First-principles data

Q: What does r2SCAN+rVV10 give for amorphous C55Si45 at 2.660 g/cm³ (remark: a learned potential made the glass; the glass is under strong stress; this method failed its lab check; its conductivities tend to be low)?
A: The AF thermal conductivity at 100 K is 0.580 W/m·K, the AF thermal conductivity at 150 K is 0.908 W/m·K, the AF thermal conductivity at 200 K is 1.13 W/m·K, the AF thermal conductivity at 250 K is 1.29 W/m·K, the AF thermal conductivity at 400 K is 1.52 W/m·K and the AF thermal conductivity at 500 K is 1.59 W/m·K.

Task: estimate the r2SCAN+rVV10 result for amorphous Se52As31Te17 (remark: a learned potential made the glass; this method failed its lab check; its conductivities tend to be low).
Answer: AF thermal conductivity at 600 K 0.143 W/m·K

Task: estimate the r2SCAN+rVV10 result for amorphous HfO2–Al2O3–SiO2 (54.1 mol% HfO2, 17.6 mol% Al2O3, 28.2 mol% SiO2) (remark: a learned potential made the glass; this method failed its lab check; its conductivities tend to be low).
Answer: AF thermal conductivity at 600 K 0.931 W/m·K

Q: What does r2SCAN+rVV10 give for amorphous Te59Sb17Ge13Se11 (remark: a learned potential made the glass; this method failed its lab check; its conductivities tend to be low)?
A: The AF thermal conductivity at 100 K is 0.138 W/m·K, the AF thermal conductivity at 150 K is 0.143 W/m·K, the AF thermal conductivity at 200 K is 0.145 W/m·K, the AF thermal conductivity at 250 K is 0.146 W/m·K, the AF thermal conductivity at 400 K is 0.147 W/m·K and the AF thermal conductivity at 500 K is 0.147 W/m·K.